| crystal | symmetry | system | functional | remark | result |
|---|---|---|---|---|---|
| caesium hexachloroantimonate (CsSbCl$_{6}$) | R$\bar{3}$, No. 148 | - | r2SCAN | - | volume 30.8 Å³ per atom |
| zircon-type ZrSiO$_{4}$ | - | interstitial Li diffusion, singly positive | r2SCAN | this method missed its lab check | migration barrier (along [0 0 1]) 0.07 eV |
| FePa$_{4}$O$_{10}$ (iron protactinium oxide) | I4/m, No. 87 | - | r2SCAN | - | net moment 0.07 μB per atom |
| YInO3 | P63cm | interstitial H | r2SCAN with HSE06 band edges | - | transition level above valence band (+1/-1) 3.29 eV; transition level below conduction band (+1/-1) 0.27 eV |
| V$_{4}$W$_{2}$Al$_{3}$C$_{3}$ (vanadium tungsten aluminum carbide) | C2/c, No. 15 | - | r2SCAN | - | absorption of a small sphere in water (400 to 700 nm) 12 μm²/μm³; absorption of a small sphere in water (700 to 1350 nm) 6.3 μm²/μm³ |
| calcium magnesium tungstate (Ca$_{2}$MgWO$_{6}$) | P2$_{1}$/c, No. 14 | Gd-for-Ca substitution | r2SCAN with HSE06 band edges | further charges may be stable; Its formation energy is below zero at every Fermi level, so either the crystal takes up this defect in bulk, or a competing phase that would limit it isn't listed, or that is only the error of Gd's chemical potential | unpaired electrons outside 4f shells (charge +1) 0.00; unpaired electrons outside 4f shells (charge 0) 1 |
| Sr$_{2}$Rh$_{2}$Sn$_{3}$ intermetallic | C2/m, No. 12 | - | r2SCAN | - | states at the Fermi level per eV per atom of its element (Sr 4d) 0.32; states at the Fermi level per eV per atom of its element (Rh 4d) 0.60; states at the Fermi level per eV per atom of its element (Sn 5s) 0.049; states at the Fermi level per eV per atom of its element (Sn 5p) 0.37 |
| CaPtZn2 | P4/mmm | - | r2SCAN | - | density of states within about 0.2 eV of the Fermi level 0.374 states/eV per atom; Drude plasma energy (mean over directions) 6.800 eV; Drude plasma energy (in the basal plane) 6.760 eV; Drude plasma energy (along c) 6.879 eV; resistivity times mean free path, ρλ (mean over directions) 10.33 10⁻¹⁶ Ω m²; resistivity times mean free path, ρλ (in the basal plane) 10.63 10⁻¹⁶ Ω m² |
| Zr$_{4}$MnN$_{2}$ (zirconium manganese nitride) | Cmcm, No. 63 | - | r2SCAN | - | resistivity times mean free path along worst axis 55.0 ×10⁻¹⁶ Ω m² |
| W$_{2}$As$_{3}$ (tungsten arsenide) | P2$_{1}$/m, No. 11 | - | r2SCAN | - | resistivity times mean free path along worst axis 59.4 ×10⁻¹⁶ Ω m² |
| C$_{12}$H$_{12}$FeN$_{10}$O$_{2}$ | P2$_{1}$/c, No. 14 | - | r2SCAN+rVV10 | - | electron density of states mass 7.4 m_e; effective density of conduction states at 300 K 5.1e+20 per cm³; distance to the next conduction band 0.00 eV; hole density of states mass 23 m_e; effective density of valence states at 300 K 2.8e+21 per cm³; distance to the next valence band 0.00 eV |
| ordered SrGe$_{0.25}$Si$_{0.75}$ | Pmm2, No. 25 | - | r2SCAN | - | states at the Fermi level per eV per atom of its element (Sr 4d) 0.33; states at the Fermi level per eV per atom of its element (Ge 4s) 0.025; states at the Fermi level per eV per atom of its element (Ge 4p) 0.15; states at the Fermi level per eV per atom of its element (Si 3p) 0.13 |
| Ag1 In1 Sb1 Se4 | Imma, No. 74 | - | r2SCAN+rVV10 | - | permittivity at 633 nm (ε1) 12; permittivity at 633 nm (ε2) 3.4 |
| YRhAu$_{2}$ intermetallic | P4/mmm, No. 123 | - | PET-OMAD-S (machine-learned potential) | - | bulk modulus 147 GPa |
| Cs2NaMnF6 | I4/mmm | - | r2SCAN+U | - | mean spins with what they induce (Mn) 4 μB |
| Zr$_{6}$Zn$_{4}$InSn intermetallic | I4/mmm, No. 139 | - | HSE06 | - | volume 19.6 Å³ per atom |
| Sc$_{2}$SnTe$_{4}$ (scandium tin telluride) | R$\bar{3}$m, No. 166 | - | vdW-DF3-opt2 | - | energy of formation -0.91 eV per atom |
| Mg$_{2}$Ni$_{3}$O$_{8}$ (magnesium nickel oxide) | P6$_{3}$mc, No. 186 | - | r2SCAN+U | - | nearest neighbours (Ni–O) 1.84 Å; nearest neighbours (Mg–O) 1.89 Å |
| F1 Mn3 O12 Sr5 | P6$_{3}$/m, No. 176 | - | r2SCAN+U | - | rms displacement at 298 K (Sr, c) 0.086 Å; rms displacement at 298 K (Sr, perpendicular to c) 0.099 Å; rms displacement at 298 K (Mn, c) 0.081 Å; rms displacement at 298 K (Mn, perpendicular to c) 0.079 Å; rms displacement at 298 K (O, c) 0.111 Å; rms displacement at 298 K (O, perpendicular to c) 0.120 Å |
| BaNiAs$_{2}$ (barium nickel arsenide) | Cmcm, No. 63 | - | r2SCAN | - | volume 21.6 Å³ per atom |
| LaY$_{7}$O$_{12}$ (lanthanum yttrium oxide) | C2/c, No. 15 | Cl-for-O substitution, Wyckoff position 8f (0.13, 0.36, 0.03), at the chemical potential limit most favorable to the defect | r2SCAN with HSE06 band edges | - | formation energy with Fermi level in mid gap 0.58 eV |
| CaLaPt10Sb2 | R-3 | - | r2SCAN | - | interband ε2 (3 eV) 14; interband ε2 (5 eV) 7.5 |
| Mg$_{7}$In intermetallic | Fm$\bar{3}$m, No. 225 | - | SOGGA | - | density of states within about 0.2 eV of the Fermi level 0.424 states/eV per atom |
| Zr4RhFe | I422 | - | PET-OMat-S (machine-learned potential) | - | volume 19.4 Å³ per atom |
| SrMgPdSn$_{2}$ intermetallic | P4/nmm, No. 129 | - | r2SCAN | - | elastic constant (C11) 97.8 GPa; elastic constant (C12) 24.0 GPa; elastic constant (C13) 48.7 GPa; elastic constant (C33) 94.0 GPa; elastic constant (C44) 30.8 GPa; elastic constant (C66) 24.2 GPa |
| BaPr2Sc2O7 | P42/mnm | - | r2SCAN | - | electrons per atom (filled shells, O 2p) 5.0; band centre from the valence band top (filled shells, O 2p) -1.47 eV |
| Al2 Mg1 Si1 Zn1 | I4mm, No. 107 | - | PET-OMAD-S (machine-learned potential) | without LO-TO splitting | top optical phonon 388 cm⁻¹ |
| Cs$_{2}$Pt$_{3}$Se$_{4}$ (cesium platinum selenide) | Fmmm, No. 69 | negative charge carriers (e⁻) | r2SCAN with spin–orbit coupling | - | Seebeck coefficient at 900 K (doping 1e+18 per cm³) -748 μV/K; Seebeck coefficient at 900 K (doping 1e+19 per cm³) -552 μV/K; Seebeck coefficient at 900 K (doping 1e+20 per cm³) -354 μV/K; Seebeck coefficient at 900 K (doping 1e+21 per cm³) -156 μV/K |
| Ca$_{2}$Sc$_{2}$O$_{5}$ (calcium scandium oxide) | P$\bar{1}$, No. 2 | - | r2SCAN | - | density 3.43 g/cm³; energy above competing phases 83 meV/atom; cohesive energy 6.44 eV/atom |
| MnCoRuGa intermetallic | F$\bar{4}$3m, No. 216 | - | r2SCAN | - | electrons per atom (filled shells, Mn 3d) 5.6; band centre from the Fermi level (filled shells, Mn 3d) -2.54 eV; electrons per atom (filled shells, Co 3d) 7.9; band centre from the Fermi level (filled shells, Co 3d) -1.83 eV; electrons per atom (filled shells, Ru 4d) 7.5; band centre from the Fermi level (filled shells, Ru 4d) -2.46 eV |
| Li6ZnI8 | Fm-3m | - | r2SCAN+rVV10 | - | mean Bader charge (Li) 0.91 e; mean Bader charge (Zn) 0.91 e; mean Bader charge (I) -0.79 e |
| Ba$_{3}$SmInS$_{6}$ (barium samarium indium sulfide) | R$\bar{3}$c, No. 167 | - | r2SCAN+rVV10 | 4f levels left out | gap slope with pressure 56.5 meV/GPa; calculated gap slope with log volume -3.06 eV; calculated least direct gap slope with log volume -3.08 eV; hydrostatic bulk modulus 54.2 GPa |